Simulation summary

Formula; Symmetry; Method; Result
Bi₂BrIS₂; Pmc2₁, no. 26; rev-vdW-DF2; "conventional cell volume 349.7 Å³; number of formula units Z 2; volume per atom 29.14 Å³"
La(CN2)Cl; P21/m; DFT-r2SCAN; conventional cell volume (Z = 2) 160.7 Å³